DFT results

Calculations on Bi5Ir6S2 (R-3m) with DFT-r2SCAN yield a total magnetic moment of 0.00 μB per formula unit. With r²SCANh, we obtain for LiO4ScTi (Cm) a total magnetic moment of 0.00 μB per formula unit. Calculations on TiPdAu2 (Pmmn) with DFT-r2SCAN (remark: the magnetic order is undecided) yield a total magnetic moment of 0.00 μB per formula unit. With DFT-r2SCAN, we obtain for Cu2Ir3MnPt2 (P4mm) a total magnetic moment of 0.00 μB per formula unit. Calculations on HfN2Zn (P3m1) with DFT-r2SCAN yield a total magnetic moment of 0.00 μB per formula unit. With DFT-r2SCAN, we obtain for Al3Co4GaGe4 (I4mm) (remark: another spin order may be lower) a total magnetic moment of 2.33 μB per formula unit. Calculations on BaFe2TiO6 (R3) with PBE+U yield a total magnetic moment of 0.00 μB per formula unit. With DFT-HSE06, we obtain for CoFe3Mn6Ni2 (Cm) (remark: another spin order may be lower) a total magnetic moment of 33.58 μB per formula unit. Calculations on Ba2CaO6W (Fm-3m) with DFT-PBE yield a total magnetic moment of 0.00 μB per formula unit. Calculations on Li2O4W (P2/c) with DFT-r2SCAN yield a total magnetic moment of 0.00 μB per formula unit. With DFT-r2SCAN, we obtain for CeLi2PaSe4 (P2/m) a total magnetic moment of 3.00 μB per formula unit. Calculations on Bi2Br7Rb (P-1) with r²SCAN+rVV10 yield a total magnetic moment of 0.00 μB per formula unit.